DFT results

1. CoPt [Pm-3m]: vdW-DF-C09 (remark: another spin order may be lower) magnetic moment 2.24 μB/formula unit
2. ThSnF6 [P21/m]: r²SCAN+rVV10 magnetic moment 0.00 μB/formula unit
3. Pd12Co3Ti4Sc [P4mm]: r²SCAN (remark: the magnetic order is undecided) magnetic moment 2.85 μB/formula unit
4. CuLiPO4 [I-4]: vdW-DF3-opt2 (remark: the magnetic order is undecided) magnetic moment 1.00 μB/formula unit
5. NiHf4Ge4 [C2/m]: GGA-PBEsol magnetic moment 0.00 μB/formula unit
6. ZnCo [Pm-3m]: r²SCAN magnetic moment 0.00 μB/formula unit
7. Co3FeMn2Sc2C2 [Fmmm]: r²SCAN (remark: another spin order may be lower) magnetic moment 7.32 μB/formula unit
8. CdCu2O2 [P4_12_12]: r²SCAN magnetic moment 0.00 μB/formula unit
9. Na2AgF4 [P21/c]: r²SCAN magnetic moment 0.00 μB/formula unit
10. C4HB3N3 [R-3m]: r²SCAN+rVV10 magnetic moment 0.00 μB/formula unit
11. Cu5Co3Ti8 [P4mm]: r²SCAN (remark: another spin order may be lower) magnetic moment 3.2 μB/formula unit
12. Sc2MnNiO6 [R3]: r²SCAN+U (remark: the magnetic order is undecided) magnetic moment 1.0 μB/formula unit
13. Mn3TcPo4 [Pban]: r²SCAN+rVV10 magnetic moment 0.00 μB/formula unit
14. Sc5Al3O12 [Ia-3d]: r²SCAN magnetic moment 0.00 μB/formula unit
15. Zn4Pd30As [Amm2]: r²SCAN (remark: the magnetic order is undecided) magnetic moment 2.02 μB/formula unit
16. V3BiO6 [C2/m]: r²SCAN+U+rVV10 magnetic moment 0.00 μB/formula unit
17. Na2H4NiSe2O10 [P-1]: mBJ (remark: other calculations of this phase find no net moment) magnetic moment 2.00 μB/formula unit
18. Rh2Mn2S5 [C2/c]: r²SCAN+rVV10 magnetic moment 0.00 μB/formula unit
19. LiLuF4 [I41/a]: r²SCAN+rVV10 magnetic moment 0.00 μB/formula unit
20. NiVZr [Cmcm]: GGA-PBE magnetic moment 0.00 μB/formula unit
21. ZnTeO4 [P21/c]: HSE06 magnetic moment 0.00 μB/formula unit
22. KAuI3 [C2/m]: r²SCAN+rVV10 magnetic moment 0.00 μB/formula unit
23. AlGe4 [P-1]: r²SCAN magnetic moment 0.00 μB/formula unit
24. Au2CuLi [P4/mmm]: r²SCAN magnetic moment 0.00 μB/formula unit
25. PrNa3S3 [R-3c]: r²SCAN (remark: 4f moments left out) magnetic moment 0.00 μB/formula unit
26. GeS2 [I-42d]: r²SCAN magnetic moment 0.00 μB/formula unit
27. PdRbCs2O2 [Pnnm]: r²SCAN+rVV10 magnetic moment 0.00 μB/formula unit
28. Ti3Cr2N5 [C2/m]: optB86b-vdW (remark: another spin order may be lower) magnetic moment 3.7 μB/formula unit
29. BaGdAgS3 [Cmcm]: r²SCAN+rVV10 magnetic moment 0.00 μB/formula unit
30. BiHgK [Pnma]: LDA magnetic moment 0.00 μB/formula unit
31. V2CN [P6_3/mmc]: r²SCAN+rVV10 magnetic moment 0.00 μB/formula unit
32. NiHfAs2 [Pnma]: r²SCAN+rVV10 magnetic moment 0.00 μB/formula unit